Calculated properties

| crystal | space group | method | result |
|---|---|---|---|
| orthorhombic Sc8Zr | Fmm2, No. 42 | DFT (r2SCAN) | shear modulus of elasticity 28.3 GPa; E 73.2 GPa; Poisson's ratio 0.29; mass per unit volume 3.36 g cm⁻³; B 58.3 GPa; universal anisotropy factor AU 2.1 |
| orthorhombic BaGeC | Immm, No. 71 | r²SCAN+rVV10 | shear modulus of elasticity 34 GPa; E 84 GPa |